Computed values

cubic Ru3W (space group #221) was studied in AM05, where its lowest ω_opt(Γ) (< 0 if imaginary) equals 124.8 cm⁻¹.
tetragonal Cd3HgPt4 (space group #139) was studied in PBEsol, where its lowest ω_opt(Γ) (< 0 if imaginary) equals 69.87 cm⁻¹.
orthorhombic Na2PtSe2 (space group #36) (+2.4% uniaxial strain along [010]) was studied in r2SCAN, where its lowest ω_opt(Γ) (< 0 if imaginary) equals 21.17 cm⁻¹.
hexagonal PCl3 (phosphorus trichloride) (space group #173) (at 0.5 GPa) was studied in HSE06+D3, where its lowest ω_opt(Γ) (< 0 if imaginary) equals 40.31 cm⁻¹.
orthorhombic Au2S4SiZn (space group #31) (-3.6% biaxial strain in the (001) plane, other dimensions held) was studied in PET-OMAD-S+D3(BJ) (machine-learned potential), where its lowest ω_opt(Γ) (< 0 if imaginary) equals 28.28 cm⁻¹.
Within r²SCAN+D4, orthorhombic AuI3Rb4 (space group #65) (at 2 GPa) is found to have a lowest ω_opt(Γ) (< 0 if imaginary) of 14.24 cm⁻¹, an average high-frequency dielectric constant of 3.091 and a polarization-averaged long-wavelength refractive index of 1.758.
Within PBEsol, L12 HfPt3 is found to have a lowest ω_opt(Γ) (< 0 if imaginary) of 117.4 cm⁻¹.
tetragonal ClILi2 (space group #122) (+3% biaxial strain in the (001) plane, other dimensions held) was studied in r2SCAN, where its lowest ω_opt(Γ) (< 0 if imaginary) equals 60.71 cm⁻¹, its average high-frequency dielectric constant equals 2.729, its polarization-averaged long-wavelength refractive index equals 1.652 and its birefringence (n_e − n_o) equals 0.004.
rock-salt lead selenide (+2.4% biaxial strain in the (110) plane) was studied in LDA, where its lowest ω_opt(Γ) (< 0 if imaginary) equals -38.09 cm⁻¹.
Within MACE-MPA-0 (machine-learned potential), tetragonal Al3Ge3Nb2Ni4 (space group #139) is found to have a lowest ω_opt(Γ) (< 0 if imaginary) of 60.42 cm⁻¹.
Within LDA, α-nitrogen (N) (remark: doubtful: the result may have an error that comes from the set-up or the analysis) is found to have a lowest ω_opt(Γ) (< 0 if imaginary) of -42.10 cm⁻¹.
Within r2SCAN, B3PAsSb (space group Imm2) (at 9 GPa) is found to have a lowest ω_opt(Γ) (< 0 if imaginary) of 144.9 cm⁻¹, a mean phonon thermal conductivity κ_ph at a temperature of 300 K of 241.6 W/(m·K) and a directionally averaged lattice thermal conductivity at room temperature without isotope scattering of 294.5 W/(m·K).
Within r2SCAN, Ba4Pd4Te3Se (space group Imm2) (+2% biaxial strain in the (010) plane) is found to have a lowest ω_opt(Γ) (< 0 if imaginary) of 36.88 cm⁻¹.
Within MACE-MPA-0 (machine-learned potential), trigonal C3Ta5Ti (space group #156) is found to have a lowest ω_opt(Γ) (< 0 if imaginary) of 45.14 cm⁻¹.
Within PBEsol, TiCoSi (space group P-62m) (+2.4% uniaxial strain along [11-20]) is found to have a lowest ω_opt(Γ) (< 0 if imaginary) of 96.10 cm⁻¹.
Al2PSb (space group R3m) was studied in PBEsol, where its lowest ω_opt(Γ) (< 0 if imaginary) equals 69.46 cm⁻¹, its mean phonon thermal conductivity κ_ph at a temperature of 300 K equals 29.82 W/(m·K), its κ_L perpendicular to c at room temperature equals 32.77 W/(m·K), its c-axis phonon thermal conductivity κ_ph at room temperature equals 23.92 W/(m·K) and its directionally averaged lattice thermal conductivity at room temperature without isotope scattering equals 30.38 W/(m·K).
Sc3PdGa5 (space group P-62m) was studied in HSE06, where its lowest ω_opt(Γ) (< 0 if imaginary) equals 97.60 cm⁻¹.
monoclinic C4Nb2TiW (space group #8) was studied in PBEsol, where its lowest ω_opt(Γ) (< 0 if imaginary) equals 126.9 cm⁻¹.
tetragonal CdGeS4Zn (space group #82) was studied in PET-OMat-S+D3(BJ) (machine-learned potential), where its lowest ω_opt(Γ) (< 0 if imaginary) equals 74.54 cm⁻¹.
tetragonal AuGaNi2 (space group #123) (+2.4% biaxial strain in the (001) plane) was studied in r2SCAN, where its lowest ω_opt(Γ) (< 0 if imaginary) equals 85.80 cm⁻¹.
tetragonal TaW3 (space group #123) was studied in PET-MAD-S 1.6 (machine-learned potential), where its lowest ω_opt(Γ) (< 0 if imaginary) equals 129.5 cm⁻¹.
monoclinic Br3HgLi (space group #12) (+1% biaxial strain in the (001) plane) was studied in CHGNet 0.3.0+D3(BJ) (machine-learned potential), where its lowest ω_opt(Γ) (< 0 if imaginary) equals 13.99 cm⁻¹.
Within PBEsol, hexagonal C2GaGeMo4 (space group #187) is found to have a lowest ω_opt(Γ) (< 0 if imaginary) of 78.93 cm⁻¹, a phonon contribution to the basal-plane electrical resistivity at room temperature of 23.03 uOhm cm, an e-ph resistivity at room temperature (I ∥ c) of 72.50 uOhm cm, an electron-phonon interaction constant lambda of 0.715 and an electron mean free path λ (300 K) of 3.472 nm.
Within PBEsol, tetragonal Ta5V (space group #123) is found to have a lowest ω_opt(Γ) (< 0 if imaginary) of 55.48 cm⁻¹.